| Crystal | Symmetry | System | Theory | Remark | Heat of formation [eV per atom] | experiment |
|---|---|---|---|---|---|---|
| MoWB | P4/mbm, No. 127 | 1 + 1 superlattice | DFT-HSE06 | - | -0.31 | - |
| TaWAl6 | P4/mmm | - | DFT-r2SCAN | - | -0.25 | - |
| Sc2Co2Sn | Cmmm, No. 65 | - | DFT-r2SCAN | - | -0.39 | - |
| FeIrAl2 | I4/mmm | - | DFT-r2SCAN | - | -0.62 | - |
| CuGa2Te4 | P-42m, No. 111 | - | rMS-RPBEl | - | -0.22 | - |
| Sn3STe3Se2 | P1, No. 1 | - | optB86b-vdW | doubtful: it includes the strain energy of another functional's geometry | -0.23 | - |
| Ni8Rh2Ge | C2/m, No. 12 | - | DFT-r2SCAN | - | -0.05 | - |
| beryllium silicate | I-4, No. 82 | - | DFT-r2SCAN | - | -2.90 | Be2SiO4 (R-3): formation enthalpy -2117 kJ/mol (298 K) |
| Hf2TiNi3 | Pmmn | - | DFT-r2SCAN | - | -0.45 | - |
| hafnium monosulfide | P4/nmm, No. 129 | - | DFT-r2SCAN | - | -1.45 | - |
| delta-AuSn | P63/mmc, No. 194 | - | DFT-r2SCAN | - | -0.13 | formation enthalpy -30.5 kJ/mol (hexagonal, 298 K) |
| Re2MnCuSi5 | Imm2, No. 44 | - | DFT-r2SCAN | - | -0.28 | - |
| CaAlF6 | Fm-3m, No. 225 | - | DFT-r2SCAN | - | -3.38 | - |
| CaCu3S3 | R-3, No. 148 | - | DFT-r2SCAN | - | -0.86 | - |
| Sc4HfIr5 | P4/mmm, No. 123 | - | DFT-r2SCAN | - | -1.09 | - |
| La8Si3Te4S | R-3m, No. 166 | - | r2SCAN+rVV10 | - | -1.59 | - |